| Compound | Space group | Case | Method | Remark | Result |
|---|---|---|---|---|---|
| Cd4TeSe3 | Pmm2 | substitutional fluorine impurity at the tellurium site | r²SCAN+rVV10 with HSE06 band edges | further charges may be stable | transition level above valence band (+1/-1) 1.25 eV; transition level below conduction band (+1/-1) 0.03 eV |
| alpha-quartz silica | - | substitutional carbon impurity at the silicon site adjacent to interstitial potassium | HSE | - | transition level above valence band (+2/+1) 0.65 eV; transition level below conduction band (+2/+1) 7.14 eV; transition level above valence band (+1/0) 5.38 eV; transition level below conduction band (+1/0) 2.41 eV |